Computed values

tetragonal YAsOSe2 (P4/nmm, No. 129) / r²SCAN+rVV10 / exfoliation energy per unit area 30.1 meV Å⁻² / energy cost per atom of exfoliating a layer 44 meV per atom / monolayer ionization potential 5.34 eV / monolayer EA 5.27 eV / overall nucleus-to-nucleus thickness of the 2D sheet 11.01 Å
tetragonal Ca2Pd7GaP3 (I-4m2, No. 119) / r²SCAN / position of the reflectivity dip 630 nm / reflectivity at the dip 50 %
cubic Ti6Ir7Al16 (Fm-3m, No. 225), (111) surface plane, terminated by 3 Al over Al and, on the other side, terminated by 3 Ti over 3 Al / r²SCAN / surface energy γ̄ (mean of top and bottom surfaces) 1.85 J/m^2 / average isotropic surface stress (positive = tensile) 1.3 N/m
tetragonal AlPS4 (aluminum thiophosphate) (I-4, No. 82) / r²SCAN / conduction-band effective mass 0.84 m_e